DFT results

Task: estimate the r2SCAN meta-GGA result for AuPd<sub>2</sub>Ta (Pmmm, orthorhombic).
Answer: ΔE<sub>hull</sub> 78 meV atom⁻¹, E<sub>coh</sub> 5.20 eV/atom, density of states at the Fermi energy 0.53 per eV per atom, γ<sub>bare</sub> 4.96 mJ/(mol K²), density 15.32 g/cm³ and ΔE<sub>f</sub> with SOC -0.310 eV/atom

Task: estimate the r2SCAN meta-GGA result for Au<sub>3</sub>Pd<sub>2</sub>Ca<sub>2</sub> (C2/m, monoclinic).
Answer: ΔE<sub>hull</sub> 13 meV atom⁻¹, E<sub>coh</sub> 3.92 eV/atom, density of states at the Fermi energy 0.32 per eV per atom, γ<sub>bare</sub> 5.32 mJ/(mol K²), density 10.37 g/cm³ and ΔE<sub>f</sub> with SOC -0.687 eV/atom